Simulation summary

| Compound | Space group | Functional | Remark | Bulk over shear modulus | Longitudinal sound speed [km/s] | Transverse sound speed [km/s] | Mean sound speed [km/s] | Debye temperature [K] | Minimum lattice thermal conductivity [W/(m K)] | lab value |
|---|---|---|---|---|---|---|---|---|---|---|
| RhCu2Zn6 | C2/m | r2SCAN | metallic, and in good metals electrons carry most of the heat | 2.94 | 4.64 | 2.25 | 2.52 | 318 | 0.91 | - |
| LaCu2Sb2O4Se2 | I4/mmm | r2SCAN+rVV10 | metallic, and in good metals electrons carry most of the heat | 1.86 | 4.25 | 2.38 | 2.65 | 309 | 0.77 | - |
| C7H5F2NO | P2_1, #4 | r2SCAN+rVV10 | - | 1.94 | 3.76 | 2.07 | 2.31 | 324 | 0.97 | - |
| Ag3VSe4 | P-43m, #215 | r2SCAN+rVV10 | - | 3.16 | 2.59 | 1.22 | 1.38 | 135 | 0.30 | - |
| Ca3Bi5 | I-4m2, #119 | r2SCAN+rVV10 | metallic, and in good metals electrons carry most of the heat | 4.65 | 2.64 | 1.08 | 1.22 | 117 | 0.27 | - |
| YCo5P2 | Immm, #71 | r2SCAN | metallic, and in good metals electrons carry most of the heat | 1.68 | 6.46 | 3.72 | 4.14 | 531 | 1.4 | - |
| YMg8Pd4 | I4/mmm, #139 | r2SCAN | metallic, and in good metals electrons carry most of the heat | 2.32 | 4.94 | 2.58 | 2.89 | 323 | 0.79 | - |
| Ba5MgZn4 | P4/mmm | r2SCAN | metallic, and in good metals electrons carry most of the heat | 1.46 | 2.99 | 1.79 | 1.98 | 180 | 0.34 | - |
| MgZrCuZn | F-43m, #216 | r2SCAN | metallic, and in good metals electrons carry most of the heat | 1.86 | 5.31 | 2.97 | 3.31 | 386 | 0.96 | - |
| NaCaGeO3(OH) | P2_1, #4 | r2SCAN | - | 1.99 | 6.38 | 3.50 | 3.90 | 502 | 1.4 | - |
| molybdenite (molybdenum disulfide) | P6_3/mmc, #194 | r2SCAN+rVV10 | - | 1.67 | 4.52 | 2.61 | 2.90 | 328 | 0.78 | longitudinal speed of sound 3.9 km/s (molybdenite), transverse speed of sound 1.85 km/s (molybdenite), Debye temperature 290 K (calorimetric, fit at T near theta/2) |
| SrAg2S2 | P-3m1, #164 | r2SCAN | - | 2.38 | 4.15 | 2.16 | 2.41 | 255 | 0.59 | - |
| Hf4RuRh3 | I4/mmm, #139 | r2SCAN | metallic, and in good metals electrons carry most of the heat | 3.74 | 4.37 | 1.94 | 2.19 | 253 | 0.69 | - |
| CsTh2(PO4)3 | C2/c | r2SCAN | - | 2.09 | 5.25 | 2.84 | 3.16 | 392 | 1.0 | - |
| LaCuZn11 | C2/m, #12 | r2SCAN | metallic, and in good metals electrons carry most of the heat | 1.69 | 4.64 | 2.67 | 2.96 | 354 | 0.89 | - |
| Zr5CdPb3 | P6_3/mcm, #193 | r2SCAN | metallic, and in good metals electrons carry most of the heat | 1.84 | 4.33 | 2.43 | 2.70 | 284 | 0.64 | - |
| ThCo2Ge2 | I4/mmm, #139 | r2SCAN | metallic, and in good metals electrons carry most of the heat | 1.90 | 4.97 | 2.76 | 3.07 | 358 | 0.89 | - |
| TlCuPO4 | C2/c | r2SCAN | - | 1.83 | 3.01 | 1.69 | 1.88 | 228 | 0.59 | - |
| Ta3Nb3Sb2 | Pmm2, #25 | r2SCAN | metallic, and in good metals electrons carry most of the heat | 2.11 | 5.07 | 2.74 | 3.05 | 345 | 0.84 | - |
| GaPO3Se | P1, #1 | r2SCAN | - | 1.36 | 3.99 | 2.43 | 2.69 | 307 | 0.72 | - |
| VRuPt2 | P4/mmm | r2SCAN | metallic, and in good metals electrons carry most of the heat | 1.65 | 5.52 | 3.19 | 3.55 | 436 | 1.1 | - |